Computed values

MgSn3O4 (Cm), sheet, 1 layer | PBE+D3(BJ) (remark: doubtful) | surface electron affinity 3.01 eV
monoclinic AlPO₄ (C2/c) | HSE | computed band gap 7.49 eV [lab value: AlPO4 (phase not stated): optical gap 8.1 eV]
orthorhombic TiO(OH)₂ (Pbam) | r²SCAN | net moment 0.00 μB per atom
orthorhombic CaCl2 (Pnnm) | GGA-PBEsol | lattice constant a 6.201 Å | lattice constant b 6.418 Å | lattice constant c 4.129 Å | density 2.243 g/cm³ | mean distance to the nearest neighbour 2.720 Å [lab value: a = 6.24, c = 4.2 Å (on the paper's own axes), density 2.152 g/cm³ (hydrophilite, 288 K)]
tetragonal intermetallic Li₂Co₃ (P4/nmm) | GGA-PBEsol (remark: the magnetic order is undecided) | largest atomic moment 1.70 μB | magnetisation 0.00 T | size of the spin polarisation at Fermi level 0.0 % | lead of parallel spins over the best other order 0.0 meV per magnetic atom
tetragonal silver zinc vanadium oxide (AgZnVO₄) (I-4) | r²SCAN | net moment 0.00 μB per atom
cubic intermetallic NaHg₂ (Fd-3m), fixed NaAg₂ cell | LDA (remark: without LO-TO splitting) | top optical phonon 245 cm⁻¹
tetragonal SnGeSi₄ (I-4m2) | LDA | bulk modulus 82 GPa
cubic intermetallic PdIn (Pm-3m) | GGA-PBE | volume 18.0 Å³ per atom
hexagonal diamond Sn(0001), film thickness: 3.8 Å, termination: H | r²SCAN | surface energy relative to the bulk and H2 molecules 0.361 J/m²
Ca2PbH2 (I4/mmm) | r²SCAN | net moment 0.00 μB per atom
tetragonal PbHCl (P4/nmm), fixed PbFCl cell | r²SCAN | mean electron mass 0.30 electron masses
tetragonal B₂PSb (P-4m2), at 8 GPa | GGA-PBEsol | computed band gap 0.42 eV
cubic intermetallic TaNbMo₂ (Fm-3m) | PET-OMat-S (machine-learned potential) | lowest optical phonon at the zone centre (negative if imaginary) 178.1 cm⁻¹
monoclinic BaC₂O₄·H₂O (C2/m) | GGA-PBE | computed band gap 3.19 eV
cubic cesium hafnium fluoride (Cs₂HfF₆) (Fm-3m) | r²SCAN | density 4.72 g/cm³ | energy above competing phases 32 meV/atom | cohesive energy 5.13 eV/atom